When orthorhombic VCo$_5$Ga$_6$ (#71) is calculated with PET-OMat-S (machine-learned potential), the cell volume V is 298.5 Å³, the number of atoms in the cell is 24 and the volume per atom is 12.44 Å³.
We ran HSEsol on orthorhombic TeSeO$_4$ (#46) and found that its cell volume V is 367.7 Å³, its number of atoms in the cell is 24 and its volume per atom is 15.32 Å³.
We ran DFT (r2SCAN) on β-Ba$_3$Ge$_4$ and found that its cell volume V is 905.5 Å³ and its number of atoms in the cell is 28.
When cubic Cu$_2$O (#225) is calculated with SevenNet-0 (machine-learned potential), the cell volume V is 139.4 Å³ and the number of formula units Z is 4.